When neutral hydrogen in an interstitial position in Cd1 Se2 Sn1 [P-1] (supercell of 24 atoms) is calculated with r2SCAN, the largest host-atom relaxation distance is 0.342 Å.
We ran r2SCAN on a neutral chlorine interstitial in Cl12 Co1 Sc7 [R-3] (supercell of 40 atoms) and found that its largest host-atom relaxation distance is 0.980 Å.